{"formula": "Hg₂SnSe₄ (mercury tin selenide)", "sg": "I-4", "case": "interstitial H", "xc": "r2SCAN+rVV10, against HSE06's band edges", "formation energy of interstitial H⁺ with the Fermi level at the valence band maximum [eV]": 0.22}